DFT results

DFT (r2SCAN) gives Sm3CuSiS7 (space group #173) (at T = 300 K) an upper cut-off frequency enclosing 50% of the integrated spectral thermal conductivity κ(ω) for 100 nm grains of 46 cm^-1 and an upper cut-off frequency enclosing 90% of the integrated spectral thermal conductivity κ(ω) for 100 nm grains of 123 cm^-1. DFT (r2SCAN) predicts that Nb14MoRu (space group #65) has an average volume of niobium atoms by Bader partitioning of 17.2 Å3, an average volume of molybdenum atoms by Bader partitioning of 18.8 Å3 and an average volume of ruthenium atoms by Bader partitioning of 20.6 Å3. v2-sregTM gives VMnIrRh (space group Pmmm) (+4.5% biaxial strain in the (001) plane) (remark: doubtful) a DOS within ~0.2 eV of EF of 0.898 states/eV per atom, a ⟨vF⟩ of 3.771 10⁵ m/s, a spin polarization near EF of -28.83 % and a largest atomic spin magnetic moment of 2.594 μ_B. r2SCAN+rVV10 with HSE06 band edges gives F-43m ZnSe(110) on Fm-3m CeO2(110) a valence band offset Ev(ZnSe) − Ev(CeO2) of 2.26 eV and a conduction band offset Ec(ZnSe) − Ec(CeO2) of 1.13 eV. r2SCAN+U gives Ba7Cr(BO3)6 (space group P-1) a ΔE_hull of 19 meV atom⁻¹ and a density of 4.86 g cm⁻³. DFT (r2SCAN) gives a vanadium dopant on an aluminum site in La20Al20O60 glass (site average) (remark: the same calculation in HSE06 failed its lab check; a learned potential made the glass) a (+2/+1) double donor level above the valence band of 1.41 eV, a (+1/0) donor level above the valence band of 2.39 eV and a (0/-1) acceptor level above the valence band of 3.66 eV. HSE06+SOC predicts that Sr2Zn2As3 (space group #12) has an intrinsic S at 600 K of -67 μV K⁻¹. r2SCAN+SOC predicts that Hf3Mn2Cu (space group #123) has a local orbital moment on Mn for spin quantisation along the c axis of -0.067 μ_B and a Mn orbital magnetic moment (spin quantization axis along a) of -0.029 μ_B. r2SCAN+rVV10 predicts that Y4AsTe3 (space group #65) has a calculated electronic band gap of 0.0 eV. DFT (r2SCAN) gives Sc7Mg2 (space group #162) a 3d-projected electron count per Sc site in the occupied bands of 1.9 and a centre of gravity of the occupied Sc 3d states with respect to the Fermi energy of -0.96 eV. PET-OMat-S (machine-learned potential) predicts that MoNi6Al (space group #123) has a mean atomic volume of 12 Å³/atom. PET-OMat-S (machine-learned potential) gives YZr4Mn5 (space group P4/mmm) an elastic stiffness coefficient c44 of 29.12 GPa, a Voigt-Reuss-Hill Poisson ratio ν_VRH of 0.357, a polycrystalline longitudinal sound velocity of 4.860 km s⁻¹, a transverse sound velocity vt of the polycrystalline aggregate of 2.291 km s⁻¹ and a Debye temperature ΘD from the average sound velocity of 298.9 K. DFT (r2SCAN) predicts that Mg5Au2 (space group Ibam) has an energy width ΔE of the hyperbolic window of 0.00 eV and an average interband dielectric loss factor ε″ over the 800–2500 nm band of 30. DFT (r2SCAN) predicts that the (010) surface of LaNiGa (space group Pnma) (no spin) has a vacuum work function of 3.2 eV. DFT (r2SCAN) gives PrNi2In (space group #51) an imaginary part of the interband dielectric function at 0.5 eV of 83, an imaginary part of the interband dielectric function at 0.75 eV of 57, an imaginary part of the interband dielectric function at 1 eV of 40, an imaginary part of the interband dielectric function at 1.25 eV of 31, an imaginary part of the interband dielectric function at 1.5 eV of 22 and an imaginary part of the interband dielectric function at 2 eV of 18. hybrid DFT (HSE06) predicts that D022 niobium trialuminide (-0.5% strain applied along the [100] axis) has a minimum optical phonon frequency ω_min at the Γ point (imaginary modes negative) of 178.3 cm^-1.